Simulation summary

When ordered LiVSe$_{0.5}$S$_{2.5}$ (space group P1, no. 1) is calculated with MACE-MPA-0 (machine-learned potential), the volume of the conventional unit cell (10 atoms) is 239.2 Å³. When ordered Ge$_{1.25}$Si$_{0.75}$C (space group Pm, no. 6) is calculated with PET-OMat-S (machine-learned potential), the unit cell volume is 179.3 Å³ and the number of atoms in the cell is 12. We ran r2SCAN+rVV10 on SbCl3 (space group P63/mmc) and found that its cell volume V (Z = 2) is 251.7 Å³. When Sc$_2$AlB$_3$N$_6$ (space group P31m, no. 157) is calculated with vdW-DF3-opt2, the volume of the unit cell (12 atoms) is 114.1 Å³ and the volume per atom is 9.511 Å³. We ran r²SCAN on Zr$_4$NbN$_5$ (space group R-3m, no. 166) and found that its cell volume (hexagonal axes) is 353.5 Å³ and its number of formula units Z is 3. When Ga$_3$Al$_2$As$_4$Sb (space group Cm, no. 8) is calculated with PBEsol, the unit cell volume is 478.4 Å³ and the number of formula units Z is 2. We ran r2SCAN+U on HfTi$_2$O$_6$ (space group C2/m, no. 12) and found that its unit cell volume (Z = 2) is 207.4 Å³. When Yb$_2$Ni$_{12}$P$_7$ (space group P-6, no. 174) is calculated with r2SCANh, the cell volume V is 251.8 Å³ and the number of formula units Z is 1. When KNaPa$_2$S$_5$ (space group I4/mcm, no. 140) is calculated with r²SCAN, the unit cell volume is 881.6 Å³, the number of formula units Z is 4 and the volume per atom is 24.49 Å³. We ran r²SCAN on Ti$_3$V$_2$WRh$_3$Ga$_3$ (space group Imm2, no. 44) and found that its cell volume V (Z = 2) is 350.4 Å³. We ran LDA on NbNi (space group P2$_1$/m, no. 11) and found that its unit cell volume (Z = 2) is 54.00 Å³ and its volume per atom is 13.50 Å³. We ran PBEsol on ordered PbSbO$_2$Br$_{0.5}$Cl$_{0.5}$ (space group Amm2, no. 38) and found that its volume of the unit cell (20 atoms) is 378.8 Å³ and its volume per atom is 18.94 Å³. We ran PET-OMAD-S (machine-learned potential) on AuAgPb$_4$ (space group P4/mmm, no. 123) and found that its cell volume is 165.2 Å³ and its number of atoms in the cell is 6. When La$_3$AsS$_2$ (space group Immm, no. 71) is calculated with HSE06, the cell volume is 319.3 Å³, the number of atoms in the cell is 12 and the volume per atom is 26.60 Å³. When Sc$_2$SiO$_2$ (space group I4/mmm, no. 139) is calculated with r²SCAN, the unit-cell volume is 156.8 Å³ and the number of atoms in the cell is 10. We ran r²SCAN on BaBF$_5$ (space group Pmn2$_1$, no. 31) and found that its unit cell volume is 188.6 Å³, its number of formula units Z is 2 and its volume per atom is 13.47 Å³. We ran r²SCAN on Mg$_2$WPt$_9$ (space group P4/mmm, no. 123) and found that its volume of the conventional unit cell (12 atoms) is 182.3 Å³. When Hf2CrGa3 (space group Pbcm) is calculated with PBE, the volume of the unit cell is 407.8 Å³ and the number of atoms in the cell is 24. When CsSiAsTe (space group P-43m, no. 215) is calculated with r²SCAN, the volume of the conventional unit cell (Z = 4) is 824.2 Å³. When CdHgTe$_2$ (space group P3m1, no. 156) is calculated with r2SCAN+D3(BJ), the unit-cell volume is 139.3 Å³ and the number of formula units Z is 1. When LiFeMo$_2$O$_8$ (space group C2/m, no. 12) is calculated with r2SCAN+U, the volume of the unit cell (Z = 2) is 313.4 Å³. When Ta (space group Im-3m) is calculated with PBEsol, the unit cell volume is 35.39 Å³ and the number of atoms in the cell is 2. We ran LDA on InBN$_2$ (space group P-6m2, no. 187) and found that its unit cell volume is 57.88 Å³ and its number of atoms in the cell is 4. We ran PBEsol on Cu$_5$NiSn$_2$ (space group Pmm2, no. 25) and found that its conventional cell volume (Z = 1) is 108.5 Å³.